When CsMnCr(CN)6 (F-43m) is calculated with DFT-r2SCAN, the Curie temperature is 111 K, the mean-field ordering temperature is 152 K, the ΘCW is -135 K, the energy width of the spin-wave spectrum is 27 meV, the spin-wave stiffness constant D is 377 meV Å² and the exchange stiffness is 0.96 pJ/m. Experiment gives CsMnCr(CN)6 (F-43m) a Curie temperature of 90 K (Prussian blue analogue, ferrimagnetic ordering temperature).

When NiMnF6 (#148) is calculated with r2SCAN+U, the Curie temperature is 45 K, the mean-field ordering temperature is 63 K, the ΘCW is 60 K, the energy width of the spin-wave spectrum is 27 meV, the spin-wave stiffness constant D is 26 meV Å² and the exchange stiffness is 0.58 pJ/m. In the lab, NiMnF6 (R-3) shows a Curie temperature of 39 K (ordered VF3 type) and a Curie-Weiss temperature of 44 K (LiSbF6 type).

We ran DFT-r2SCAN on Ba4SrRu3O12 (#186) and found that its Curie temperature is 174 K, its mean-field ordering temperature is 403 K, its ΘCW is -133 K, its energy width of the spin-wave spectrum is 161 meV, its spin-wave stiffness constant D is 501 meV Å² and its exchange stiffness is 1.4 pJ/m.

We ran DFT-r2SCAN on CrGeO4 (#65) and found that its Curie temperature is 364 K, its mean-field ordering temperature is 621 K, its ΘCW is 621 K and its energy width of the spin-wave spectrum is 304 meV.

When NaCr5Se8 (#12) is calculated with DFT-r2SCAN, the Curie temperature is 156 K, the mean-field ordering temperature is 246 K, the ΘCW is 234 K and the energy width of the spin-wave spectrum is 69 meV.

When Co2CrGa (P4/mmm) is calculated with DFT-r2SCAN, the Curie temperature is 225 K, the mean-field ordering temperature is 386 K, the ΘCW is 337 K and the energy width of the spin-wave spectrum is 472 meV. Experimentally, Co2CrGa (L2_1, Fm-3m) has a Curie temperature of 495 K.

When TiTaCo2 (#123) is calculated with DFT-r2SCAN, the Curie temperature is 436 K, the mean-field ordering temperature is 529 K, the ΘCW is 529 K and the energy width of the spin-wave spectrum is 330 meV.

When Co3Cr3Sb2O16 (P1) is calculated with r2SCAN+U, the Curie temperature is 21 K, the mean-field ordering temperature is 161 K, the ΘCW is 119 K and the energy width of the spin-wave spectrum is 84 meV.